{"compound": "Mg3HgTe4", "space_group": "I-42m", "system": "temperature: 600, bands: hse06, carriers: electrons, doping: 19", "method": "perturbation theory (r2SCAN)", "electronic permittivity, as AMSET was given it": 6.1}